Computed values

At the r²SCAN+rVV10 level, C12H11CdN9O3 (C2, No. 5) shows a hole mass parallel to the c-axis of 13 mₑ and a hole effective mass along [010] of 22 mₑ.

According to r2SCAN, YPtCuGa2 (P4/nmm) has a DOS at the Fermi level (SOC included) of 0.53 per eV per atom.

At the r²SCAN+rVV10 level, RbCaSbS4 (P2_1/m, No. 11) shows an energy above the ground-state hull of 44 meV/atom, a cohesive energy Ec of 3.76 eV per atom, a D_calc of 3.13 g/cm3 and a ΔEf with SOC of -1.164 eV per atom.

According to r2SCAN, V7Ge (Pm-3, No. 200) has a n(V 3d) per atom summed over filled states of 4.0, a normalized first moment of the occupied V 3d projected density of states about EF of -1.49 eV, a n(Ge 4s) per atom summed over filled states of 1.4, a normalized first moment of the occupied Ge 4s projected density of states about EF of -9.66 eV, a n(Ge 4p) per atom summed over filled states of 3.3 and a normalized first moment of the occupied Ge 4p projected density of states about EF of -3.69 eV.